Simulation summary

Rb3LaTe2O9 in No. 194 | r2SCAN | EFG tensor eigenvalue Vzz for La: 3.70 ×10²¹ V/m² | asymmetry parameter of the electric field gradient at La: 0.00 | La quadrupolar coupling magnitude: 18.4 MHz | highest La NQR frequency: 3.94 MHz | EFG tensor eigenvalue Vzz for Te: 2.51 ×10²¹ V/m² | asymmetry parameter of the electric field gradient at Te: 0.00
Hf2RhCu in No. 123 | r2SCAN | EFG tensor eigenvalue Vzz for Hf: -1.14 ×10²¹ V/m² | asymmetry parameter of the electric field gradient at Hf: 0.00 | Hf quadrupolar coupling magnitude: 92.8 MHz | highest Hf NQR frequency: 19.9 MHz | EFG tensor eigenvalue Vzz for Rh: -3.46 ×10²¹ V/m² | asymmetry parameter of the electric field gradient at Rh: 0.00
CaLaPd2P2 in No. 194 | r2SCAN | EFG tensor eigenvalue Vzz for Ca: -0.95 ×10²¹ V/m² | asymmetry parameter of the electric field gradient at Ca: 0.00 | Ca quadrupolar coupling magnitude: 0.934 MHz | highest Ca NQR frequency: 0.200 MHz | EFG tensor eigenvalue Vzz for La: -1.24 ×10²¹ V/m² | asymmetry parameter of the electric field gradient at La: 0.00
ZrTiC in No. 12 | r2SCAN | EFG tensor eigenvalue Vzz for Zr: 1.73 ×10²¹ V/m² | asymmetry parameter of the electric field gradient at Zr: 0.71 | Zr quadrupolar coupling magnitude: 7.36 MHz | highest Zr NQR frequency: 2.04 MHz | EFG tensor eigenvalue Vzz for Ti: 1.14 ×10²¹ V/m² | asymmetry parameter of the electric field gradient at Ti: 0.68
filled skutterudite TbFe4P12 | r2SCAN | EFG tensor eigenvalue Vzz for Tb: 0.00 ×10²¹ V/m² | EFG tensor eigenvalue Vzz for Fe: 3.67 ×10²¹ V/m² | asymmetry parameter of the electric field gradient at Fe: 0.00 | EFG tensor eigenvalue Vzz for P: -5.46 ×10²¹ V/m² | asymmetry parameter of the electric field gradient at P: 0.67
CeB2O4Br in P-1 | r²SCAN+U | EFG tensor eigenvalue Vzz for Br: -9.20 ×10²¹ V/m² | asymmetry parameter of the electric field gradient at Br: 0.80 | Br quadrupolar coupling magnitude: 68.7 MHz | highest Br NQR frequency: 37.8 MHz
TlTaS3 in No. 62 | r2SCAN | EFG tensor eigenvalue Vzz for Tl: -5.64 ×10²¹ V/m² | asymmetry parameter of the electric field gradient at Tl: 0.93 | EFG tensor eigenvalue Vzz for Ta: -4.46 ×10²¹ V/m² | asymmetry parameter of the electric field gradient at Ta: 0.11 | Ta quadrupolar coupling magnitude: 342 MHz | highest Ta NQR frequency: 73.2 MHz
C8H10N4OS2 in No. 4 | r²SCAN+rVV10 | EFG tensor eigenvalue Vzz for O: -15.1 ×10²¹ V/m² | asymmetry parameter of the electric field gradient at O: 0.21 | O quadrupolar coupling magnitude: 9.34 MHz | highest O NQR frequency: 2.78 MHz
Na2MgSn in No. 194 | r2SCAN | EFG tensor eigenvalue Vzz for Na: -0.35 ×10²¹ V/m² | asymmetry parameter of the electric field gradient at Na: 0.00 | Na quadrupolar coupling magnitude: 0.874 MHz | highest Na NQR frequency: 0.437 MHz | EFG tensor eigenvalue Vzz for Mg: 2.95 ×10²¹ V/m² | asymmetry parameter of the electric field gradient at Mg: 0.00
Eu2OsH6 in No. 225 | r2SCAN | EFG tensor eigenvalue Vzz for Eu: 0.00 ×10²¹ V/m² | EFG tensor eigenvalue Vzz for Os: 0.00 ×10²¹ V/m² | EFG tensor eigenvalue Vzz for H: 0.97 ×10²¹ V/m² | asymmetry parameter of the electric field gradient at H: 0.00 | H quadrupolar coupling magnitude: 0.067 MHz | highest H NQR frequency: 0.050 MHz
ZrTi5Nb2 in Fmm2 | r2SCAN | EFG tensor eigenvalue Vzz for Zr: -6.40 ×10²¹ V/m² | asymmetry parameter of the electric field gradient at Zr: 0.74 | Zr quadrupolar coupling magnitude: 27.3 MHz | highest Zr NQR frequency: 7.52 MHz | EFG tensor eigenvalue Vzz for Nb: 6.02 ×10²¹ V/m² | asymmetry parameter of the electric field gradient at Nb: 0.15
C26H32N8O6S2 in P-1 | r²SCAN+rVV10 | EFG tensor eigenvalue Vzz for S: 6.27 ×10²¹ V/m² | asymmetry parameter of the electric field gradient at S: 0.28 | S quadrupolar coupling magnitude: 10.5 MHz | highest S NQR frequency: 5.33 MHz
C7H9N2NaO6 in No. 2 | r²SCAN+rVV10 | EFG tensor eigenvalue Vzz for Na: 0.74 ×10²¹ V/m² | asymmetry parameter of the electric field gradient at Na: 0.80 | Na quadrupolar coupling magnitude: 1.87 MHz | highest Na NQR frequency: 1.03 MHz
Hf2TiIr2In3 in Amm2 | r2SCAN | EFG tensor eigenvalue Vzz for Ti: 4.87 ×10²¹ V/m² | asymmetry parameter of the electric field gradient at Ti: 0.38
Ti2Ni2In in No. 136 | r2SCAN | EFG tensor eigenvalue Vzz for Ni: -2.92 ×10²¹ V/m² | asymmetry parameter of the electric field gradient at Ni: 0.39 | Ni quadrupolar coupling magnitude: 11.5 MHz | highest Ni NQR frequency: 5.87 MHz | EFG tensor eigenvalue Vzz for In: 12.1 ×10²¹ V/m² | asymmetry parameter of the electric field gradient at In: 0.00
CsK2LaBr6 in R3 | r²SCAN+rVV10 | EFG tensor eigenvalue Vzz for Cs: 4.63 ×10²¹ V/m² | asymmetry parameter of the electric field gradient at Cs: 0.00 | Cs quadrupolar coupling magnitude: 0.384 MHz | highest Cs NQR frequency: 0.082 MHz | EFG tensor eigenvalue Vzz for La: -1.06 ×10²¹ V/m² | asymmetry parameter of the electric field gradient at La: 0.00